Simulation summary

Q: What does HSE12 give for a sheet of Ge8Se3STe4 (remark: doubtful: it includes the strain energy of another functional's geometry)?
A: The ΔE_mix vs. isostructural 2D Ge₂SeTe and 2D Ge₂STe is -0.036 meV per atom.